DD-RSH-CAM gives neodymium on the strontium site in double perovskite Sr2NdTaO6 (remark: further charges may be stable; 4f levels left out) a trap level E_t − E_v (+1/0) of 6.06 eV and a trap depth E_c − E_t (+1/0) of 0.58 eV.